Ba2IrGa (P-3m1), (10-10) surface by r²SCAN -> surface formation energy 0.44 J/m^2
monoclinic Cu₇Bi₂S₇ (Cm, #8) by r²SCAN -> mean atomic volume 18.9 Å^3/atom
orthorhombic Ce₂B₇C (Pmc2₁, #26) by PBE -> mean atomic volume 10.1 Å^3/atom
tetragonal ZrSiTe (P4/nmm, #129) by r²SCAN+rVV10 -> density 6.12 g/cm³, cohesive energy Ec 5.35 eV atom⁻¹, total DOS at the Fermi energy 0.208 per eV per atom [lab value: density = 6.309 g/cm³ (tetragonal, X-ray density from lattice parameters)]
monoclinic AuK₃C₁₄ (P2, #3) by PBEsol -> mean atomic volume 19.2 Å^3/atom
L12 ScAl3 (Pm-3m), at 20 GPa by LDA -> theoretical bandgap 0.00 eV
tetragonal In₂CaTe₄ (I422, #97) by r²SCAN+rVV10 (remark: without LO-TO splitting) -> highest-frequency Γ mode without LO–TO splitting 199 cm-1
NaAlS2 (R-3m), compare: structure by PBE -> bandgap (GGA-PBE) 2.54 eV